{"formula": "BNi₂(0 1 0)", "sg": "Pnma, orthorhombic", "case": "spin-unpolarized", "xc": "DFT-r2SCAN", "specific surface energy [J m⁻²]": 2.50}
{"formula": "FrCdCmTe₃", "sg": "Cmcm, orthorhombic", "xc": "r²SCAN+rVV10", "hull distance [meV per atom]": 0.0, "density [g/cc]": 6.93, "total magnetic moment [μB per formula unit]": 0.00, "ΔEf with SOC [eV atom⁻¹]": -1.219}
{"formula": "CoIrTa", "sg": "P6₃/mmc, hexagonal", "xc": "DFT-r2SCAN", "CIE L*": 78, "a* (CIELAB colour)": 2, "color parameter b*": 1, "C*ab": 3}
{"formula": "As₂CaMg₂(0001)", "sg": "P3̄m1, trigonal", "case": "outermost layer Mg, subsurface As, from the bulk band edges", "xc": "DFT-r2SCAN", "surface IP [eV]": 3.77}
{"formula": "Al₃O₇P", "sg": "R3m, rhombohedral", "xc": "r²SCAN shifted to the HSE06 gap", "static index of refraction (electronic only)": 1.64, "ε∞": 2.67, "real part of the complex refractive index at 589 nm": 1.65, "long-wavelength Δn": 0.013, "double refraction for 589 nm light": 0.014, "Abbe number Vd": 88}
{"formula": "Ti₅Al₂C₃ (0001) on a hexagonal CdS (101̄0) substrate", "xc": "r²SCAN+rVV10", "shortest interatomic distance across the interface [Å]": 2.43, "interfacial dipole energy [eV]": -0.29}
{"formula": "C₂GdKO₆", "sg": "C2/c, monoclinic", "xc": "DFT-r2SCAN", "shear modulus of elasticity [GPa]": 25.0, "tensile modulus [GPa]": 65.4, "Poisson's ratio σ": 0.31, "density [g/cc]": 3.94, "modulus of hydrostatic compression [GPa]": 52.4, "AU": 4.5}
{"formula": "AlLuMgO₄", "sg": "Imma, orthorhombic", "case": "uniaxial strain ∥ [010]: +1%", "xc": "DFT-PBEsol", "remark": "without LO-TO splitting", "highest Γ-point phonon frequency [1/cm]": 655}
{"formula": "KNaO₆Sb₂", "sg": "R3̄, rhombohedral", "xc": "DFT-r2SCAN", "shear modulus of elasticity [GPa]": 39, "tensile modulus [GPa]": 100}
{"formula": "Mg3Al14O24", "sg": "Cm", "case": "electrons", "xc": "HSE06 + SOC", "thermoelectric power (TEP) at 900 K with doping of 1e+18 per cubic centimetre [uV/K]": -517, "thermoelectric power (TEP) at 900 K with doping of 1e+19 per cubic centimetre [uV/K]": -320, "thermoelectric power (TEP) at 900 K with doping of 1e+20 per cubic centimetre [uV/K]": -142}
{"formula": "SrSnF6", "sg": "Fm-3m", "case": "F vacancy", "xc": "r²SCAN with HSE06 band edges", "zero-phonon transition energy for hole capture by the q = 0 defect [eV]": 5.16, "dFC (hole capture, initial charge state 0) [eV]": 2.28, "average vibrational quantum for hole capture by a center of charge 0 [meV]": 45, "HR factor S, lower limit (h⁺ capture, charge state 0)": 50.9, "classical barrier ΔEb for non-radiative hole capture in the 0 charge state [eV]": 0.91, "PL band maximum ħω_max for radiative capture of a VBM hole in charge state 0 [eV]": 2.88}
{"formula": "Pt (110) on an Ir₂Si (100) substrate, fit 3", "xc": "r²SCAN+rVV10", "interfacial work of separation [J m⁻²]": 4.75, "shortest interatomic distance across the interface [Å]": 2.46, "work function difference (Pt minus Ir₂Si) [eV]": 0.965}